Compound, Symmetry, System, Functional, Theoretical band gap [eV]
Na4FeAl3O8, P1, -, DFT (r2SCAN), 2.86
Sr2BiCmO6, P21/c, -, hybrid DFT (HSE06), 2.43
Mg3HgTe4, P-43m, at 6 GPa, DFT (r2SCAN), 1.75
CaMg8Ga4, I4/mmm, -, DFT (r2SCAN), 0.00